According to PBEsol+DMFT, MoW2Se3Te3 in P3m1 has a linear specific heat coefficient γ of 6.921 mJ/(mol K²).

At the PBEsol+DMFT level, the (0001) facet of rhombohedral Ni3Ge2 in R-3m (12.2 Å thick) shows a linear specific heat coefficient γ of 8.630 mJ/(mol K²).